Simulation summary

## Cs3 Gd1 O6 Sb2 (P-3m1), at 300 K
DFT-r2SCAN results
a-axis lattice thermal conductivity of a single 100 nm grain: 1.9 W m⁻¹ K⁻¹
lattice thermal conductivity along the b axis within a single 100 nm grain: 1.9 W m⁻¹ K⁻¹
intragranular κ_lat along the c axis (grain size 100 nm): 0.78 W m⁻¹ K⁻¹

## Zr3CrCo8 (R3m)
DFT-r2SCAN results
ΔH_f: -0.17 eV atom⁻¹

## Ag2 P3 (C2/m)
DFT-r2SCAN results
hull distance: 14 meV atom⁻¹
cohesive energy per atom: 3.21 eV atom⁻¹
density: 5.24 g cm⁻³
measured: Ag2 P3 (phase not stated): density = 4.63 g/cm³ (293 K)

## Hg2 S3 Se3 Zn4 (P3m1), +2% uniaxial strain along [0001]
DFT (LDA) results
E_strained − E_unstrained: 2.682 meV atom⁻¹
uniaxial stress (tension positive): 2.041 GPa

## Mn1 Pd3 Pt3 (R-3)
DFT-r2SCAN results
electric field gradient V_zz at Mn: 0.37 ×10²¹ V/m²
η_Q(Mn): 0.32
size of the Mn NMR quadrupolar coupling C_Q: 2.92 MHz
highest-frequency Mn NQR line: 0.858 MHz
electric field gradient V_zz at Pd: 1.43 ×10²¹ V/m²
η_Q(Pd): 0.46

## cementite-type Cr3C
DFT-r2SCAN results
Cr 3d partial density of states at the Fermi level per eV per Cr atom: 0.74
C 2p partial density of states at the Fermi level per eV per C atom: 0.063

## K2 Ni1 O2 S2 Sr2 (I4/mmm)
DFT-HSE06 results
total magnetic moment per atom: 0.22 μ_B/atom

## Br4 O1 Tl1 W1 (P-1), P at the O position, 1 in 4
optB88-vdW results
DOS near E_F (about ±0.4 eV): 0.471 states/eV per atom

## CuIn5Se8 (F-43m)
r²SCAN+rVV10 results
stiffness coefficient c11: 78.2 GPa
stiffness coefficient c12: 59.0 GPa
stiffness coefficient c44: 35.2 GPa

## F5 Sb1 (C2/c), holes
r²SCAN+SOC results
remark: The holes are so heavy that they may hop rather than move in bands, which the calculation assumes
maximum power factor divided by relaxation time at 300 K: 8.6 ×10¹⁰ W/(m K² s)
maximum power factor divided by relaxation time at 600 K: 8.2 ×10¹⁰ W/(m K² s)
maximum power factor divided by relaxation time at 900 K: 7.1 ×10¹⁰ W/(m K² s)

## Cu1 Ga1 S1 Te1 (Cc), at 600 K
DFT-r2SCAN results
a-axis lattice thermal conductivity of a single 100 nm grain: 2.0 W m⁻¹ K⁻¹
lattice thermal conductivity along the b axis within a single 100 nm grain: 1.9 W m⁻¹ K⁻¹
intragranular κ_lat along the c axis (grain size 100 nm): 2.2 W m⁻¹ K⁻¹

## wurtzite AlN (P63mc), P at the Al position
r²SCAN with HSE06 band edges results
emission bandwidth at 300 K for hole capture by a center of charge -2: 0.61 eV